[PBEsol+DMFT] Rh2ZnB2 [I4/mmm]: coefficient of the T-linear term in the electronic heat capacity = 3.030 mJ/(mol K²)
[PBEsol+DMFT] Mn2Fe3Co5 [P4/mmm], at 12 GPa: coefficient of the T-linear term in the electronic heat capacity = 78.43 mJ/(mol K²)
[r2SCAN+rVV10] CuP4Se4I [Cmce]: isochoric heat capacity CV at T = 50 K = 85 J/(mol K), isochoric heat capacity CV at T = 100 K = 142 J/(mol K), isochoric heat capacity CV at T = 200 K = 202 J/(mol K), isochoric heat capacity CV at T = 298 K = 224 J/(mol K), isochoric heat capacity CV at T = 600 K = 243 J/(mol K), isochoric heat capacity CV at T = 1000 K = 247 J/(mol K)
[r2SCAN+U] Rb3Cu2FeCl9 [P-3m1]: DOS(EF) = 0.14 per eV per atom, γ_band = 5.0 mJ/(mol K²), ρ_calc = 3.53 g/cc
[r2SCAN+rVV10] amorphous Hf76Si17Al7 oxynitride with 50% N (remark: a learned potential made the glass): vibrational entropy (300 K) = 2.27 k_B per atom, zero-point energy (ZPE) = 75.9 meV/atom
[PBEsol+DMFT] Co2ZrGe2 [I4/mmm]: coefficient of the T-linear term in the electronic heat capacity = 9.945 mJ/(mol K²)
[r2SCAN, harmonic, at constant volume] Si7N8 [Imm2]: constant-volume heat capacity at 298 K (r2SCAN, harmonic approximation) = 210 J/(mol K)
[PBEsol+DMFT] Co2CuAl2 [I4/mmm]: coefficient of the T-linear term in the electronic heat capacity = 25.830 mJ/(mol K²)
[r²SCAN] ScNi2Ir [P4/mmm]: energy above the convex hull = 84 meV/atom, E_coh per atom = 5.59 eV/atom, DOS(EF) = 0.72 per eV per atom, γ_band = 6.76 mJ/(mol K²), ρ_calc = 10.98 g/cc, heat of formation with spin-orbit effects included = -0.471 eV/atom
[r²SCAN] Zr5Zn [Cmmm]: energy above the convex hull = 63 meV/atom, E_coh per atom = 5.03 eV/atom, DOS(EF) = 0.88 per eV per atom, γ_band = 12.36 mJ/(mol K²), ρ_calc = 6.71 g/cc
[r2SCAN+rVV10] BaAgTeF [P4/nmm]: isochoric heat capacity CV at T = 50 K = 48.4 J/(mol K), isochoric heat capacity CV at T = 100 K = 76.4 J/(mol K), isochoric heat capacity CV at T = 200 K = 92.4 J/(mol K), isochoric heat capacity CV at T = 298 K = 96.4 J/(mol K), isochoric heat capacity CV at T = 600 K = 98.8 J/(mol K), isochoric heat capacity CV at T = 1000 K = 99.6 J/(mol K)
[PBEsol] Ga2AlBSb4 [P-42m]: lowest q = 0 optical phonon frequency ν_opt (minus sign if imaginary) = 51.35 1/cm, linear CTE α_avg (300 K) = 5.119 ppm/K, average Grüneisen parameter at 300 K = 0.646, isobaric heat capacity Cp at T = 300 K = 181.36 J/(mol K), entropy at 298.15 K = 268.40 J/(mol K)